Calculated properties

Crystal	Symmetry	Theory	Cell volume V [Å³]	Number of atoms in the cell	Volume per atom [Å³]
Hf3TiN2	No. 38	GGA-PBEsol	172.8	12	14.40